DFT results

r²SCAN+U and HSE06 run on SrNi(SO4)2 [R-3] finished: εs = 8.0
r²SCAN run on Co₃Ge₄La₂Ru [P4̄m2] finished: elastic constant C11 = 215 GPa, elastic constant C12 = 71.1 GPa, elastic constant C13 = 76.5 GPa, elastic constant C33 = 149 GPa, elastic constant C44 = 76.5 GPa, elastic constant C66 = 78.8 GPa
HSE06 run on θ-Al2O3 [C2/m], Hf on Al's site next to interstitial H finished: metastable (+/2+) thermodynamic transition level above the valence band edge = 4.67 eV, metastable (+/2+) thermodynamic transition level below the conduction band edge = 1.90 eV, metastable (0/+) thermodynamic transition level above the valence band edge = 2.18 eV, metastable (0/+) thermodynamic transition level below the conduction band edge = 4.39 eV
r²SCAN run on Bi₂HfMgO₆ [P2₁/c], 300 K finished: κL = 1.9 W/(m·K), κ_lat without phonon-isotope scattering = 1.9 W/(m·K), lattice thermal conductivity at a crystallite size of 100 nm = 1.5 W/(m·K), lattice thermal diffusivity αL = 0.71 mm²/s, CV per unit volume = 2.66 MJ/(m³ K), heat-capacity-weighted mean anharmonic linewidth relative to frequency (%) = 5.0